HSE06 hybrid DFT predicts that MgMo2O7 (space group P21/c) has a calculated energy gap of 5.11 eV. HSE06 hybrid DFT predicts that LuOCl (space group C2/m) has a calculated energy gap of 6.13 eV. HSE06@PBE gives Ba2NH (space group R-3m) (biaxial ε∥ = +0.5%, (0001) plane) a calculated energy gap of 2.01 eV. DFT (PBE) gives CaPt3Si2 (space group P6/mmm) a calculated energy gap of 0.00 eV. HSE06 hybrid DFT gives half-Heusler NbRuSb a calculated energy gap of 1.02 eV. DFT (PBEsol) predicts that BaSnO2 (space group P4mm) has a calculated energy gap of 0.81 eV. HSE06 hybrid DFT predicts that Ce3ZrO8 (space group P4/mmm) has a calculated energy gap of 3.53 eV. PBE0@PBE gives tetragonal BaO2 (space group I4/mmm) a calculated energy gap of 4.66 eV. r2SCAN meta-GGA gives VFeSb (space group F-43m) (under an applied pressure of 6 GPa) a calculated energy gap of 0.60 eV. DFT-LDA gives TaRhAl2 (space group P4/mmm) (in the unit cell of TaRhCo2) a calculated energy gap of 0.00 eV. r2SCAN+rVV10 predicts that TlCuO (space group I-4) has a calculated energy gap of 0.89 eV. HSE06@PBE gives In2AlGaN4 (space group Pm) a calculated energy gap of 1.68 eV.